Crystal, Space group, Method, Result
KBa14LaSc16O40, #6, r²SCAN, volume of the conventional unit cell (Z = 1) 1117 Å³
B2 AuZn, -, GGA-PBE, unit-cell volume 32.19 Å³; number of atoms in the cell 2
ilmenite sodium antimonate, #148, HSE06+D3, conventional cell volume (hexagonal axes) 374.7 Å³; number of atoms in the cell 30
VS, P63/mmc, GGA-PBE, volume of the conventional unit cell 106.1 Å³; number of formula units Z 4
YNi2F7, #4, r2SCAN+U, volume of the conventional unit cell (Z = 8) 933.6 Å³
CaMgSbI, R-3m, rVV10, "volume of the conventional unit cell (hexagonal axes, 24 atoms) 804.4 Å³; volume per atom 33.52 Å³"
Ti2Au3, P4/nmm, r²SCAN, unit cell volume 168.6 Å³; number of atoms in the cell 10; volume per atom 16.86 Å³
Pb2ZnReO6, #87, GGA-PBEsol, unit cell volume 251.1 Å³; number of formula units Z 2; volume per atom 12.56 Å³
MgNiP, P-6m2, GAM, unit cell volume (Z = 1) 43.97 Å³
AuAl, P-6m2, GGA-PBEsol, unit cell volume 36.60 Å³; number of formula units Z 1
NbSe2Br2, P-1, r2SCAN+D3(BJ), cell volume (10 atoms) 260.8 Å³
ScZr2Sn, #123, r²SCAN, conventional cell volume (4 atoms) 89.00 Å³
YZnAsO, P4/nmm, r²SCAN, volume of the unit cell 137.7 Å³; number of atoms in the cell 8
Pd3Pt5Ag, #44, GGA-PBEsol, cell volume V (Z = 2) 269.5 Å³
TmPt3, Pm-3m, r²SCAN, unit cell volume (Z = 1) 67.55 Å³; volume per atom 16.89 Å³
Ga5P4As, R3m, GGA-PBEsol, unit cell volume (hexagonal axes) 617.8 Å³; number of formula units Z 3; volume per atom 20.59 Å³